r2SCAN predicts that trigonal CaCO₃ (space group P321, trigonal) (remark: signs depend on the cell's orientation) has a piezoelectric charge constant (d11) of 4.9 pC/N and a piezoelectric charge constant (d14) of -17.4 pC/N.
HSE06 gives rhombohedral cadmium protactinium chloride CdPaCl₆ (space group R3̄, rhombohedral) a calculated band gap of 2.99 eV.
r2SCAN gives trigonal lithium iridium tantalum oxide Li₁₇IrTa₁₈O₃₆ (space group P3̄m1, trigonal) a maximum on-site magnetic moment of 1.31 Bohr magnetons, a saturation magnetization of 0.00 T and an energy of the lowest non-ferromagnetic order relative to the ferromagnetic state of -1 meV per magnetic atom.
PBEsol+DMFT gives orthorhombic strontium nickel oxide SrNi₃O₄ (space group Cmmm, orthorhombic) (at the lattice parameters of SrCu₃O₄) a largest long-lived d-shell local moment in the paramagnetic state of 1.868 Bohr magnetons and a largest instantaneous d-shell magnetic moment of 1.919 Bohr magnetons.
r2SCAN gives monoclinic KLuW₂O₈ an elastic modulus c11 of 136 GPa, an elastic modulus c12 of 59.5 GPa, an elastic modulus c13 of 79.6 GPa, an elastic modulus c22 of 185 GPa, an elastic modulus c23 of 92.3 GPa and an elastic modulus c33 of 188 GPa.
LDA gives monoclinic Cu₂CdSiSTe₂Se (space group Cm, monoclinic) ([100], [010] shear strain component = +3.6%) a strain energy of 1.462 meV per atom and a shearing stress of 0.564 GPa.
r2SCAN+U gives the (100) surface of tetragonal hafnium vanadium oxide HfVO₄ (space group I4₁md, tetragonal) (O termination above O and Hf₂V₂O₄) an out-of-plane displacement of outer oxygen atoms (positive away from the slab centre) of -0.22 Å.
HSE06 gives the (112̄0) surface of rhombohedral molybdenum oxide MoO₃ (space group R3c, rhombohedral) (half a plane of O termination above half a plane of O and O, from the bulk band edges) a surface electron affinity (EA) of 6.00 eV. In experiments on MoO3 (Pnma), the surface electron affinity is 6.4 eV.
r2SCAN+rVV10 predicts that rhombohedral lead tin telluride PbSnTe₂ (space group R3̄m, rhombohedral) has a nearest-neighbour Sn–Te distance of 3.17 Å and a nearest-neighbour Pb–Te distance of 3.24 Å.
r2SCAN + SOC predicts that conduction-band electrons in orthorhombic rubidium copper tantalum sulfide Rb₂CuTaS₄ (space group Fddd, orthorhombic) has a thermopower at 900 K for a doping level of 1e+18 cm⁻³ of -758 μV/K, a thermopower at 900 K for a doping level of 1e+19 cm⁻³ of -560 μV/K, a thermopower at 900 K for a doping level of 1e+20 cm⁻³ of -361 μV/K and a thermopower at 900 K for a doping level of 1e+21 cm⁻³ of -161 μV/K.
PBEsol + SOC predicts that tetragonal yttrium iridium aluminum germanide Y₂IrAl₄Ge₂ (space group I4/mmm, tetragonal) has a ħω_p,a of 3.4 eV and a c-axis plasma frequency of 1.7 eV.
MS-PBEl gives the (001) surface of monoclinic Pd₃AuCu intermetallic (space group C2/c, monoclinic) (thickness t = 8.9 Å) an average DOS within approximately ±0.2 eV of the Fermi level of 1.156 states/eV per atom.
r2SCAN+U predicts that hollandite-type MnO₂ has an rms vibrational amplitude of manganese along a single axis at T = 0 K of 0.034 Å and an rms vibrational amplitude of oxygen along a single axis at T = 0 K of 0.050 Å.
r2SCAN gives rhombohedral KBrO₃ (space group R3m, rhombohedral) an excess energy of the non-polar reference phase over the polar crystal of 536 meV per atom.
r2SCAN+rVV10 with HSE06 band edges gives a cubic PbS(100)/hexagonal MoTe₂(0001) heterostructure a valence band offset ΔEv (positive if lower in MoTe₂) of 0.549 eV.
r2SCAN gives tetragonal ordered Sc₃In₀.₂₅Al₀.₇₅ (space group P4/mmm, tetragonal) a plasma frequency ωp of 2.59 eV, a vF,rms of 2.91 ×10⁵ m/s, a resistivity–mean free path product (ρλ) of 23.6 ×10⁻¹⁶ Ω m², a min. plasma freq. of 2.42 eV, a max. plasma freq. of 2.67 eV and a resistivity–mean free path product along the best axis of 22.1 ×10⁻¹⁶ Ω m².
r2SCAN gives V6NiIr (space group Pm-3) an interband ε2 at 0.5 eV of 106, an interband ε2 at 0.75 eV of 79, an interband ε2 at 1 eV of 63, an interband ε2 at 1.25 eV of 63, an interband ε2 at 1.5 eV of 56 and an interband ε2 at 2 eV of 36.
MS-PBEl predicts that Au2CuAl (space group P4/mmm) has a formation energy of -0.34 eV atom⁻¹.
r2SCAN predicts that chalcomenite (CuSeO₃·2H₂O) has a formation energy of -0.94 eV atom⁻¹. In the lab, it shows a formation enthalpy of -998.6 kJ/mol for CuSeO3(H2O)2 (single crystal, 298.15 K, reaction calorimetry).
r2SCAN gives monoclinic Y₂Ru₂Al intermetallic (space group C2/c, monoclinic) (remark: metallic, and in good metals electrons carry most of the heat) a B/G of 2.97, a P-wave velocity VP of 4.86 km s⁻¹, a shear sound velocity of 2.34 km s⁻¹, a Debye-averaged speed of sound of 2.63 km s⁻¹, a Debye temperature of 288 K and a minimum lattice thermal conductivity of 0.71 W/mK.
r2SCAN+rVV10 with HSE06 band edges gives a vertical SnS/MoSeS heterostructure of monolayers (remark: this method failed a lab check: barrier for holes) a valence band offset ΔEv (positive if lower in SnS) of -1.015 eV.
r2SCAN gives tetragonal scandium copper germanide ScCu₂Ge₂ (space group P4/nmm, tetragonal) a L* value of 82, a CIELAB a* of 2, a b* of 3 and a chroma C* of 4.
r2SCAN with HSE06 band edges gives the Fe_Ti defect in tetragonal perovskite BaTiO₃ (remark: further charges may be stable; By its imaginary polar vibration the perfect crystal would distort at 0 K, and these numbers are for the undistorted form) a ZPL energy for electron capture by the +1 charge state of 2.03 eV, a classical electron capture barrier for charge state +1 of 0.32 eV and a PL band maximum ħω_max for radiative capture of a CBM electron in charge state +1 of 1.09 eV.
r2SCAN predicts that the (100) surface of orthorhombic cadmium telluride CdTe (space group Pbca, orthorhombic) has a surface formation energy of 0.17 J m⁻².
r2SCAN gives MnPd3Pt4 (space group I4/mmm) a shear modulus of elasticity of 71 GPa and a Young's modulus E of 191 GPa.
PBEsol gives AgC5N6H3 (space group P21/c) (-1.2% uniaxial strain along [001]) a calculated band gap of 1.25 eV.
r2SCAN+U+rVV10 predicts that orthorhombic Co₂Sb₂O₅ (space group Pnnm, orthorhombic) has a mass per unit volume of 5.65 g/cm^3 and a ΔE vs. competing phases of 87 meV per atom.
r2SCAN+rVV10 shifted to the HSE06 gap predicts that monoclinic PdSiSeS₂ (space group C2/m, monoclinic) has a calculated blueshift of the absorption onset from the bandgap of 0.29 eV, a direct-transition absorption onset at α = 10 × 10⁴ cm⁻¹ of 2.74 eV, an absorption coefficient at 589 nm from direct transitions of 0.00 per μm and an ideal PCE at 0.5 μm absorber thickness (direct transitions only) of 10.7 %.
r2SCAN with HSE06 band edges gives vanadium at the Mo position in triclinic Y₂MoO₃(SeO₃)₃ (space group P1̄, triclinic) a transition level ε(0/-) measured from the VBM of 1.27 eV and a transition level ε(0/-) measured down from the CBM of 2.92 eV.
TM gives trigonal SrMgNI (space group P3̄m1, trigonal) a formation energy of -0.93 eV atom⁻¹.
HSE06 gives orthorhombic Cs₂SiF₂Br₂Cl₂ (space group Fmmm, orthorhombic) a formation energy of -2.10 eV atom⁻¹.
r2SCAN predicts that tetragonal CoRh intermetallic (space group P4/mmm, tetragonal) has a nearest-neighbour Co–Rh distance of 2.60 Å.